Calculated properties

| Compound | Space group | System | Theory | Result |
|---|---|---|---|---|
| CaAl2O4 | P21/c | temperature: 300 | Boltzmann equation in r2SCAN | smallest principal value of the lattice thermal conductivity tensor at 300 K calculated with the r²SCAN functional 2.55 W/m-K; κ$_{L}$,max/κ$_{L}$,min (r2SCAN, 300 K) 1.15; mean relative phonon linewidth at 300 K (r2SCAN) 2.1 %; off-diagonal share of the lattice thermal conductivity at 300 K from r2SCAN Boltzmann transport 30.75 % |
| B$_{3}$As$_{2}$Sb | I-4m2, tetragonal | - | PBE0 | calculated direct band gap 2.300 eV |
| NiRhTaO$_{6}$ | P4$_{2}$nm, tetragonal | - | HSE | calculated minimum vertical gap between the valence and conduction bands 1.16 eV |
| Ce$_{2}$N$_{2}$Te | I4/mmm, tetragonal | - | r²SCAN | modulus of rigidity (G) 38.9 GPa; Young's modulus (Y) 100 GPa; Poisson's ratio σ 0.29; theoretical density 7.08 g/cm^3; inverse volume compressibility 76.8 GPa; universal anisotropy 2.2 |
| Na$_{4}$Ga$_{3}$Ge$_{3}$O$_{12}$Cl sodalite | - | - | r²SCAN | wavenumber of the most intense Raman band 477 cm^-1; percent area of the most intense Raman band 58; Raman scattering efficiency of the most intense mode 80 ×10⁻⁹ per cm per sr; differential Raman cross section per unit volume summed over all lines 140 ×10⁻⁹ per cm per sr; average high-frequency dielectric constant ε$_{∞}$ 2.50 |
| Y$_{3}$Sc$_{2}$InN$_{6}$ | C2/m, monoclinic | +1.2% uniaxial strain along [010] | GGA-PBEsol | lowest optical-branch frequency at the BZ center (negative for an imaginary mode) -79.77 cm^-1 |
| Ba2GaPbN | P21/m | - | Boltzmann equation in r2SCAN+rVV10 | wave-like tunneling fraction of the lattice thermal conductivity at 300 K from r2SCAN with van der Waals corrections 6.20 %; mean phonon Γ/ω (r2SCAN+vdW, 300 K) 3.1 % |
| NaLi$_{2}$CuBr$_{4}$ | I-42m, tetragonal | - | r2SCAN+rVV10 shifted to the HSE06 gap | static refractive index n(0) 1.70; high-frequency dielectric constant ε$_{∞}$ 2.90; 589 nm refractive index 1.73; Δn (long-wavelength limit) 0.008; Δn(589 nm) 0.009; Abbe's number 35 |
| Ba$_{3}$VO$_{6}$ | Cmc2$_{1}$, orthorhombic | - | HSE | calculated energy gap 1.13 eV |
| TiCu4In | F-43m | - | r²SCAN | Fermi-level DOS projected onto Ti 3d orbitals (per eV per Ti atom) 2.17; Fermi-level DOS projected onto Cu 3d orbitals (per eV per Cu atom) 0.10; Fermi-level DOS projected onto In 5s orbitals (per eV per In atom) 0.017; Fermi-level DOS projected onto In 5p orbitals (per eV per In atom) 0.20 |
| LaRh$_{2}$Cu$_{3}$ | P6/mmm, hexagonal | - | r²SCAN | unscreened plasma frequency 3.07 eV; square root of the mean-square Fermi velocity 2.82 ×10⁵ m/s; electrical resistivity times electron MFP 17.1 ×10⁻¹⁶ Ω m²; lowest Drude plasma frequency 2.95 eV; maximum plasma frequency 3.31 eV; ρ × λ (best axis) 16.7 ×10⁻¹⁶ Ω m² |
| Cd(CH$_{4}$N$_{2}$S)$_{2}$(SCN)$_{2}$ | P-1, triclinic | - | r2SCAN+rVV10 | cadmium 4d occupation number per atom 10; normalized first moment of the occupied Cd 4d projected density of states about the VBM -7.16 eV; carbon 2p occupation number per atom 2.0; normalized first moment of the occupied C 2p projected density of states about the VBM -4.72 eV; nitrogen 2p occupation number per atom 4.0; normalized first moment of the occupied N 2p projected density of states about the VBM -4.99 eV |